Simulation summary

We ran r²SCAN on Gd2CoOs3Ge4 (P-4m2, #115) (remark: the magnetic order is undecided) and found that its total magnetic moment per atom is 0.00 μB per atom.

We ran r²SCAN on Sr2Cu2IrO5 (I4/mmm, #139) and found that its total magnetic moment per atom is 0.00 μB per atom.